First-principles data

Crystal; Symmetry; Method; Average volume per atom [A^3/atom]
Pd5TlSe; P4/mmm; r2SCAN; 16.9